First-principles data

Within r²SCAN, AgF$_{4}$OV (P2$_{1}$/c) is found to have an entropy of lattice vibrations at 50 K of 29.4 J/(mol K), an entropy of lattice vibrations at 100 K of 71.4 J/(mol K), an entropy of lattice vibrations at 200 K of 140.7 J/(mol K), an entropy of lattice vibrations at 298 K of 193.2 J/(mol K), an entropy of lattice vibrations at 600 K of 301.0 J/(mol K) and an entropy of lattice vibrations at 1000 K of 386.4 J/(mol K). KAg3Mn(CN)6 (P312) was studied in r²SCAN, where its entropy of lattice vibrations at 50 K equals 88 J/(mol K), its entropy of lattice vibrations at 100 K equals 196 J/(mol K), its entropy of lattice vibrations at 200 K equals 372 J/(mol K), its entropy of lattice vibrations at 298 K equals 500 J/(mol K), its entropy of lattice vibrations at 600 K equals 748 J/(mol K) and its entropy of lattice vibrations at 1000 K equals 944 J/(mol K). Within r²SCAN, Ho$_{2}$O$_{4}$SSi (Pbcm) is found to have an entropy of lattice vibrations at 50 K of 12.8 J/(mol K), an entropy of lattice vibrations at 100 K of 44.8 J/(mol K), an entropy of lattice vibrations at 200 K of 111.2 J/(mol K), an entropy of lattice vibrations at 298 K of 164.8 J/(mol K), an entropy of lattice vibrations at 600 K of 281.6 J/(mol K) and an entropy of lattice vibrations at 1000 K of 377.6 J/(mol K). Zr6CoAs2 (P-62m) was studied in r²SCAN, where its entropy of lattice vibrations at 50 K equals 21.6 J/(mol K), its entropy of lattice vibrations at 100 K equals 91.8 J/(mol K), its entropy of lattice vibrations at 200 K equals 214.2 J/(mol K), its entropy of lattice vibrations at 298 K equals 297.0 J/(mol K), its entropy of lattice vibrations at 600 K equals 449.1 J/(mol K) and its entropy of lattice vibrations at 1000 K equals 563.4 J/(mol K). Within r²SCAN, CuAlGeS4 (I-4) is found to have an entropy of lattice vibrations at 50 K of 17.5 J/(mol K), an entropy of lattice vibrations at 100 K of 56.7 J/(mol K), an entropy of lattice vibrations at 200 K of 130.9 J/(mol K), an entropy of lattice vibrations at 298 K of 187.6 J/(mol K), an entropy of lattice vibrations at 600 K of 301.0 J/(mol K) and an entropy of lattice vibrations at 1000 K of 387.8 J/(mol K). Within r2SCAN+rVV10, Ba$_{6}$PdSe$_{5}$ (C2/m) is found to have an entropy of lattice vibrations at 50 K of 102 J/(mol K), an entropy of lattice vibrations at 100 K of 254 J/(mol K), an entropy of lattice vibrations at 200 K of 444 J/(mol K), an entropy of lattice vibrations at 298 K of 560 J/(mol K), an entropy of lattice vibrations at 600 K of 768 J/(mol K) and an entropy of lattice vibrations at 1000 K of 920 J/(mol K). Within r²SCAN, BaPd(PO4)2 (R-3) is found to have an entropy of lattice vibrations at 50 K of 17 J/(mol K), an entropy of lattice vibrations at 100 K of 56 J/(mol K), an entropy of lattice vibrations at 200 K of 139 J/(mol K), an entropy of lattice vibrations at 298 K of 210 J/(mol K), an entropy of lattice vibrations at 600 K of 372 J/(mol K) and an entropy of lattice vibrations at 1000 K of 512 J/(mol K). Within r2SCAN+U, Ag$_{4}$Ni$_{3}$O$_{10}$Sb$_{2}$ (C2/m) is found to have an entropy of lattice vibrations at 50 K of 44 J/(mol K), an entropy of lattice vibrations at 100 K of 127 J/(mol K), an entropy of lattice vibrations at 200 K of 289 J/(mol K), an entropy of lattice vibrations at 298 K of 424 J/(mol K), an entropy of lattice vibrations at 600 K of 712 J/(mol K) and an entropy of lattice vibrations at 1000 K of 944 J/(mol K).